Simulation summary

Calculations on monoclinic C6H8Cl2CuN2 (C2/m, No. 12) with r²SCAN+rVV10 yield a distance to the next valence band of its spin of 0.00 eV.